At the SCAN level, Ca3AlGaAs4 in C2 (remark: doubtful: it includes the strain energy of another functional's geometry) shows an E_form of -1.03 eV atom⁻¹.

At the r2SCAN meta-GGA level, BiGa2O2(AsO4) in C2/c shows an E_form of -1.65 eV atom⁻¹.

According to HSE06 hybrid DFT, LiInP in P63/mmc has an E_form of -0.52 eV atom⁻¹.

At the r2SCAN+rVV10 level, BiRb2CsBr6 in P21/c shows an E_form of -1.55 eV atom⁻¹.

According to r2SCAN meta-GGA, ZrRe15O32 in C2 has an E_form of -1.73 eV atom⁻¹.

At the HSE06 hybrid DFT level, Si2Ge3C in Imm2 shows an E_form of 0.33 eV atom⁻¹.

According to r2SCAN meta-GGA, Pt2Ni in P21/c has an E_form of -0.09 eV atom⁻¹.

At the r2SCAN meta-GGA level, Sn7Ti3ScSbO16 in C2/m shows an E_form of -2.22 eV atom⁻¹.

At the r2SCAN+rVV10 level, AuPSe in Pca21 shows an E_form of -0.04 eV atom⁻¹.

According to r2SCAN meta-GGA, Rb3Pa2H2O5 in I4/mmm has an E_form of -2.40 eV atom⁻¹.

According to r2SCAN meta-GGA, CuEuLaO4 in I4mm has an E_form of -2.67 eV atom⁻¹.

According to r2SCAN meta-GGA, RhNiMg2P2 in Ibam has an E_form of -0.66 eV atom⁻¹.